Simulation summary

We ran r2SCAN on beta-potassium tetrafluoroargentate(II) and found that its unit cell volume is 249.1 Å³ and its number of atoms in the cell is 14.
We ran r2SCAN on Hg2CdSe3 (Imm2, #44) and found that its unit cell volume is 351.8 Å³ and its number of formula units Z is 2.
When MoNi3 (P6_3/mmc, #194) is calculated with EAM (force field), the unit cell volume is 95.22 Å³ and the number of formula units Z is 2.
We ran r2SCAN on SrYAlTiO6 (P2_1, #4) and found that its unit cell volume is 442.0 Å³, its number of formula units Z is 4 and its volume per atom is 11.05 Å³.
When ZrPdSi3 (P2/m, #10) is calculated with r2SCAN, the unit cell volume (Z = 2) is 165.2 Å³ and the volume per atom is 16.52 Å³.
When full-Heusler MnCo2Ge is calculated with PET-OMat-S (machine-learned potential), the unit cell volume (Z = 4) is 188.6 Å³ and the volume per atom is 11.79 Å³.
When WOsPt (P21/m) is calculated with r2SCAN, the unit cell volume is 178.9 Å³, the number of atoms in the cell is 12 and the volume per atom is 14.91 Å³.
When TiVGe (I4/mmm) is calculated with PBEsol, the unit cell volume is 175.7 Å³ and the number of formula units Z is 4.
We ran r2SCAN on Mn2IrCo2NiGa2 (P-4m2, #115) and found that its unit cell volume is 99.08 Å³, its number of formula units Z is 1 and its volume per atom is 12.38 Å³.
We ran PET-OMat-S+D3(BJ) (machine-learned potential) on Mg2SnHgSe4 (C2/m, #12) and found that its unit cell volume (16 atoms) is 362.3 Å³ and its volume per atom is 22.64 Å³.
When W5Mo3 (P-4m2, #115) is calculated with WC, the unit cell volume is 127.4 Å³, the number of formula units Z is 1 and the volume per atom is 15.93 Å³.
When SbAlPAs (R3m) is calculated with r2SCAN, the unit cell volume (hexagonal axes, Z = 6) is 647.5 Å³.
When ordered Hf0.25Zr0.5Ti0.25S2 (C222, #21) is calculated with MACE-MPA-0+D3(BJ) (machine-learned potential), the unit cell volume (24 atoms) is 517.7 Å³.
When Rb2Cu2HfTe4 (C222) is calculated with PBEsol, the unit cell volume is 548.8 Å³ and the number of formula units Z is 2.
When LaNi (P6_3/mmc, #194) is calculated with HSE06, the unit cell volume (4 atoms) is 93.17 Å³.
We ran r2SCAN+rVV10 on Mg3V2O8 (Cmce) and found that its unit cell volume is 566.3 Å³, its number of atoms in the cell is 52 and its volume per atom is 10.89 Å³.